Simulation summary

We ran PET-OMat-S (machine-learned potential) on ordered Rb<sub>0.5</sub>Na<sub>0.5</sub>LiTe (space group P4mm) and found that its cell volume V is 186.2 Å³ and its number of atoms in the cell is 6.

We ran PBE on PdRb<sub>2</sub>I<sub>2</sub>Br<sub>4</sub> (space group I4/mmm) and found that its cell volume V (Z = 2) is 654.7 Å³ and its volume per atom is 36.37 Å³.

When In<sub>3</sub>LuO<sub>6</sub> (space group R-3) is calculated with r²SCAN, the cell volume V (hexagonal axes, Z = 6) is 780.6 Å³ and the volume per atom is 13.01 Å³.

When PtRuNi2Si4 (space group Pm, #6) is calculated with SevenNet-0 (machine-learned potential), the cell volume V is 107.2 Å³ and the number of atoms in the cell is 8.

We ran r²SCAN on Heusler TiPd2Sn (space group Fm-3m) and found that its cell volume V (16 atoms) is 264.4 Å³.

We ran r²SCAN on Li23PdTe12 (space group P-4m2) and found that its cell volume V is 820.8 Å³, its number of formula units Z is 1 and its volume per atom is 22.80 Å³.

When SnGaNi (space group F-43m) is calculated with r2SCAN+rVV10, the cell volume V is 203.9 Å³ and the number of atoms in the cell is 12.

When In3Al5PAs7 (space group Pm) is calculated with PBEsol, the cell volume V (16 atoms) is 390.6 Å³.

We ran r2SCAN+rVV10 on GaKBr<sub>6</sub> (space group P1) and found that its cell volume V is 268.2 Å³ and its number of formula units Z is 1.

We ran LDA on ZrRb<sub>2</sub>ClI<sub>5</sub> (space group I4mm) and found that its cell volume V is 667.6 Å³, its number of atoms in the cell is 18 and its volume per atom is 37.09 Å³.

We ran PBEsol on LiAgTa2O6 (space group R32) and found that its cell volume V (hexagonal axes) is 341.7 Å³, its number of atoms in the cell is 30 and its volume per atom is 11.39 Å³.

When Nb<sub>2</sub>Ba<sub>3</sub>S<sub>8</sub> (space group R-3m) is calculated with PBE, the cell volume V (hexagonal axes) is 1115 Å³ and the number of atoms in the cell is 39.